| compound | space group | method | remark | magnetization M [Bohr magnetons per atom] |
|---|---|---|---|---|
| cubic VPt7 | Fm-3m | optPBE-vdW | doubtful | 0.19 |
| FeCuN | P4/nmm | LDA | - | 0.84 |
| rhombohedral NiVO3 | R3c | r2SCAN | the magnetic order is undecided | 0.00 |
| hexagonal NiCrSb2 | P63/mmc | HSE06 | not the ground state | 1.14 |
| orthorhombic InIrO4 | Cmmm | r2SCAN | - | 0.00 |
| Fe11Ti(PO4)8 | P1 | r²SCAN+U | - | 0.04 |
| MnBr2 | P-3m1 | HSE06+D3 | D3 may have made this false; in its own antiferromagnetic order | 0.00 |
| half-Heusler LaPtBi | F-43m | PBEsol | - | 0.00 |